DFT (r2SCAN) run on monoclinic In2ZnCa2 [C2/m] finished: V/N = 26.7 Å^3/atom
DFT-PBEsol run on tetragonal Tl2CuAgS4 [I-42m], under biaxial strain of +1.2% in the (001) plane finished: lowest zone-center optical phonon frequency (negative if imaginary) = 43.63 cm^-1
DFT (r2SCAN) run on monoclinic Zn4Sr5 [C2/m] finished: elastic stiffness C46 = 2.8 GPa
vdW-DF-C09 run on trigonal Cu5CoRu2 [P3m1] finished: electronic DOS in a window of about ±0.2 eV centered on the Fermi energy = 0.899 states/eV per atom, spin polarisation in the vicinity of the Fermi level = -9.88 %, largest single-site spin moment (m_max) = 1.205 μ_B
DFT (r2SCAN) run on Nb3Cr8Al [P3m1] finished: Nb 4d projected DOS at the Fermi level (states/eV per Nb atom) = 0.34, Cr 3d projected DOS at the Fermi level (states/eV per Cr atom) = 0.63, Al 3p projected DOS at the Fermi level (states/eV per Al atom) = 0.070
the Bethe-Salpeter equation (on r2SCAN's bands) run on triclinic K10SnP4O16 [P1], gap: G0W0 finished: BSE binding energy of the lowest singlet exciton = 1.469 eV, splitting between the lowest singlet and the lowest bright exciton = 0.000 meV, offset above S1 of the lowest singlet exciton that is not optically dark = 0.000 meV, total oscillator strength per unit volume of the lowest-energy bright exciton = 0.49 per nm³, first bright exciton's oscillator strength in its most strongly absorbed polarisation = 1.5 per nm³, ΔEST = 1456.9 meV
DFT (r2SCAN) run on cubic Al16Pd7Hf6 [Fm-3m] finished: root-mean-square displacement of Hf along one axis at 298 K = 0.070 angstrom, root-mean-square displacement of Pd along one axis at 298 K = 0.072 angstrom, root-mean-square displacement of Al along one axis at 298 K = 0.074 angstrom
HSE06 + spin-orbit coupling run on trigonal Zn2CaF6 [P-31m], valence-band holes finished: S at carrier concentration 1e+18 cm⁻³ and T = 300 K = 764 μV K⁻¹, S at carrier concentration 1e+19 cm⁻³ and T = 300 K = 566 μV K⁻¹, S at carrier concentration 1e+20 cm⁻³ and T = 300 K = 369 μV K⁻¹, S at carrier concentration 1e+21 cm⁻³ and T = 300 K = 180 μV K⁻¹
HSE06 + spin-orbit coupling run on interface of In0.25Al0.125Ga0.625As with Al0.375Ga0.625As0.9375Sb0.0625, strained to GaAs (001) finished: CBM of the second layer relative to the first layer = 0.376 eV, VBM of the first layer relative to the second layer = 0.120 eV, calculated energy gap of the first layer = 1.16 eV, calculated energy gap of the second layer = 1.65 eV
r2SCAN+rVV10 run on orthorhombic C6H4Cl2N2NiS [Pmma] finished: CB effective mass mn* within the layers = 2.7 mₑ, density of states effective mass for electrons = 5.6 mₑ, effective conduction band density of states (300 K) = 3.3e+20 cm⁻³, gap to the next-higher conduction band in the same spin channel = 0.00 eV, hole effective mass mp* = 2.2 mₑ, mh* (∥ layers) = 1.5 mₑ
r2SCAN+rVV10 with HSE06 band edges run on In2AsP [I-42d], interstitial P finished: unpaired-electron count n_unp at a net charge of +1 = 0.00, unpaired-electron count n_unp at a net charge of 0 = 1
r2SCAN+rVV10 run on monoclinic Ba3Se4I2 [C2/c] finished: elastic stiffness C46 = 1.9 GPa
DFT-PBEsol run on tetragonal Ge2SiN4 [I-42d], Al_Ge defect, 12.5% Al doping finished: total spin moment ms of the cell = 1 μ_B, largest single-site spin moment (m_max) = 0.060 μ_B
r2SCAN+rVV10 run on Fm-3m YSb(100) on P4/nmm PrOI(001) (remark: this method failed a lab check: work of separation) finished: interfacial work of separation = 0.22 J/m^2
r2SCAN + spin-orbit coupling run on orthorhombic Sn3MgBr8 [C222] finished: valence-band spin splitting Δv = 3 meV, coefficient α of the SOC-induced valence-band spin splitting = 0.09 eV Å, conduction-band spin splitting = 8 meV, conduction-band spin-splitting coefficient α = 0.21 eV Å
DFT (r2SCAN) run on Zr3Ru2Pt [P4/mmm] finished: absorptive part of the interband relative permittivity at 0.5 eV = 62, absorptive part of the interband relative permittivity at 0.75 eV = 46, absorptive part of the interband relative permittivity at 1 eV = 35, absorptive part of the interband relative permittivity at 1.25 eV = 29, absorptive part of the interband relative permittivity at 1.5 eV = 23, absorptive part of the interband relative permittivity at 2 eV = 16